* ErW(CN)8·4H2O (space group P4/nmm): r2SCAN+rVV10 energy of formation -0.39 eV/atom
* orthorhombic Fe5WTi6 (space group Immm): r2SCAN + spin-orbit coupling spin magnetisation 0.22 T
* trigonal Co4Fe3Ge2 (space group P-3m1), (01-13) face: r²SCAN (remark: on (01−13), O next to Fe, H to Co) barrier to splitting gaseous H2O in r2SCAN 0.08 eV, barrier to splitting adsorbed H2O in r2SCAN 0.55 eV, transition-state energy for splitting H2O in r2SCAN 0.08 eV
* MnFe3 (space group I4/mmm): r²SCAN (remark: metallic, and in good metals electrons carry most of the heat) bulk over shear modulus 2.08, longitudinal sound speed 5.69 km/s, transverse sound speed 3.08 km/s, mean sound speed 3.43 km/s, Debye temperature 439 K, minimum lattice thermal conductivity 1.2 W/(m K)
* tetragonal YMg2 (space group I41/amd), (001) face, 13.8 Å thick: LDA theoretical band gap 0.00 eV
* tetragonal Rh2YbGe2 (space group I4/mmm): r²SCAN states at Fermi level with spin-orbit coupling 1.03 per eV per atom
* rutile zinc fluoride, valence-band holes: r2SCAN + spin-orbit coupling highest power factor over relaxation time (300 K) 59 ×10¹⁰ W/(m K² s), highest power factor over relaxation time (600 K) 91 ×10¹⁰ W/(m K² s), highest power factor over relaxation time (900 K) 100 ×10¹⁰ W/(m K² s)
* YbPd2 (space group Fd-3m): r²SCAN (remark: doubtful: two programs disagree under PBEsol) density of states within about 0.2 eV of the Fermi level 0.552 states/eV per atom
* monoclinic InTlCs2Cl4 (space group P2/m): r2SCAN+rVV10 electron mass (along b) 0.48 m_e, electron mass (along c) 0.49 m_e, electron mass (normal to the bc plane) 0.63 m_e
* HfTa4AlGe2 (space group I4/mcm): r²SCAN density 13.02 g/cm³, energy above competing phases 83 meV/atom, cohesive energy 6.60 eV/atom, states at Fermi level 0.43 per eV per atom
* tetragonal Ga2AgIr4Fe (space group P4/mmm): MACE-MPA-0 (machine-learned potential) (remark: doubtful: it relaxed to a cell whose proportions differ from the given one's by over 8%) elastic constant C44 93.62 GPa, Poisson's ratio (Hill average) 0.389, longitudinal speed of sound in a polycrystal 4.415 km/s, transverse speed of sound in a polycrystal 1.881 km/s, elastic Debye temperature 258.9 K
* tetragonal Sn4Cu (space group P4/mmm): r²SCAN (remark: metallic, and in good metals electrons carry most of the heat) bulk over shear modulus 4.35, longitudinal sound speed 3.31 km/s, transverse sound speed 1.39 km/s, mean sound speed 1.57 km/s, Debye temperature 160 K, minimum lattice thermal conductivity 0.40 W/(m K)
* cubic Cu3BaNa4F12 (space group Im-3): HSE sizes of the largest moments within atomic spheres (Cu) 0.81 μB
* rhombohedral scandium(III) telluride (space group R-3c): HSE energy of formation -1.43 eV/atom
* orthorhombic CsGeB3O7 (space group Pna21): r2SCAN+D4 energy of formation -2.42 eV/atom
* hexagonal GaScO3 (space group P63cm), (21-30) face, outermost layer a half layer of O, subsurface 0.5 Ga (out of ScGaO), a half layer of O, ScGa0.5O2 (out of GaScO3) and GaScO3, from the bulk band edges: r²SCAN surface electron affinity 2.73 eV
* monoclinic TiSrBaS4 (space group P21/m), sulfur vacancy, on the 2e position, fractional coordinates 0.92, 0.25, 0.64: r2SCAN+rVV10 with HSE06 band edges (remark: further charges may be stable) emission width at 300 K (hole capture at charge +1) 0.40 eV
* Rb5AgPoO2 (space group P4/mmm): r2SCAN+rVV10 energy above hull 0.0 meV/atom, cohesive energy 2.79 eV/atom, density 4.22 g/cm³, formation energy with spin-orbit coupling -1.053 eV/atom
* monoclinic Ga2Ba6I3Br (space group C2/m): r2SCAN+rVV10 states at the Fermi level per eV per atom of its element (Ba 5d) 0.47, states at the Fermi level per eV per atom of its element (Ga 4s) 0.004, states at the Fermi level per eV per atom of its element (Ga 4p) 0.75, states at the Fermi level per eV per atom of its element (I 5p) 0.017, states at the Fermi level per eV per atom of its element (Br 4p) 0.012
* orthorhombic MnLa3Se6 (space group Cmc21): r2SCAN+rVV10 states at the Fermi level per eV per atom of its element (La 5d) 0.10, states at the Fermi level per eV per atom of its element (La 4f) 0.049, states at the Fermi level per eV per atom of its element (Mn 3d) 0.82, states at the Fermi level per eV per atom of its element (Se 4p) 0.51
* Mg3CdTe4 (space group P-4m2), Li on Cd's site, in the growth that favours it most: r2SCAN+rVV10 with HSE06 band edges (remark: further charges may be stable) formation energy with Fermi level in mid gap 0.16 eV
* orthorhombic Hf2CaN3 (space group Immm): r²SCAN (remark: metallic, and in good metals electrons carry most of the heat) bulk over shear modulus 2.21, longitudinal sound speed 5.46 km/s, transverse sound speed 2.90 km/s, mean sound speed 3.24 km/s, Debye temperature 400 K, minimum lattice thermal conductivity 1.1 W/(m K)
* rhombohedral Pb4GeSe2Te3 (space group R3m), lattice parameters set to Pb4SnSe2Te3 values: HSE theoretical smallest direct gap 0.953 eV
* hexagonal Mn3Sn (space group P63/mmc), (10-10) surface, ending in MnSn over 2 Mn: r²SCAN work function 4.41 eV